crystal, symmetry, method, result
Ge2Sb2Se5, "P-3m1, trigonal", rev-vdW-DF2, unit cell volume (9 atoms) 226.3 Å³; volume per atom 25.14 Å³
InGeTe2, "P4/mmm, tetragonal", GGA-PBEsol, unit cell volume (Z = 1) 109.9 Å³
InAsO4, Cmmm, r²SCAN, unit cell volume (Z = 2) 132.4 Å³; volume per atom 11.04 Å³
Cs3LuCl6 (cesium lutetium chloride), "I4/m, tetragonal", r²SCAN, unit cell volume (Z = 2) 755.0 Å³
MnPdCuGa, F-43m, r²SCAN, unit cell volume (16 atoms) 222.6 Å³
TaAl5, P6322, PET-OMAD-S (machine-learned potential), unit cell volume 190.1 Å³; number of atoms in the cell 12
CSi7, "Amm2, orthorhombic", PET-OMAD-S (machine-learned potential), unit cell volume 275.8 Å³; number of atoms in the cell 16
BiRhF8 (bismuth rhodium fluoride), "P-1, triclinic", r2SCAN+rVV10, unit cell volume 274.4 Å³; number of atoms in the cell 20